Simulation summary

Within HSE06, BaLu2O4 (space group Pnma) is found to have a high-frequency dielectric constant of 3.87, a refractive index (RI) of 1.97, a birefringence δ of 0.026, a reflectivity below the band gap of 0.106 and an electronic polarizability of 12.1 Å³ per formula unit.

Within HSE06, Y2Ti2SiO9 (space group C2/m) is found to have a high-frequency dielectric constant of 4.12, a refractive index (RI) of 2.03, a birefringence δ of 0.112, a reflectivity below the band gap of 0.115 and an electronic polarizability of 19.6 Å³ per formula unit.

AgBiOSe (space group P4/nmm) was studied in r²SCAN, where its high-frequency dielectric constant equals 11.2, its refractive index (RI) equals 3.35, its birefringence δ equals 0.193, its reflectivity below the band gap equals 0.291, its electronic polarizability equals 14.1 Å³ per formula unit and its highest polar longitudinal optical phonon frequency equals 484 cm^-1.

CoVO3 (space group P-1) was studied in HSE06, where its high-frequency dielectric constant equals 5.74, its refractive index (RI) equals 2.40, its birefringence δ equals 0.293, its reflectivity below the band gap equals 0.169 and its electronic polarizability equals 7.36 Å³ per formula unit.